Calculated properties

Crystal  Symmetry  Method  Phonon energy at which the cumulative resistivity at 77 K reaches 50% of its total [meV]
PtSrGe₃  I4mm  PBEsol + SOC  12
Zn₂PtRh  Fm-3m  DFT-r2SCAN  13
AlAuCa  Pnma  PBEsol + SOC  8.8
SrNbO3  Pnma  DFT-r2SCAN  14
Nb₂TiB₂  P4/mbm  DFT-r2SCAN  25
Ti4CO  I41md  DFT-r2SCAN  24
SnCa₂Ge₂  P4/mbm  PBEsol + SOC  11
Ti2InC  P63/mmc  DFT-r2SCAN  17
GaRh₂La₂  Cmce  DFT-r2SCAN  6.6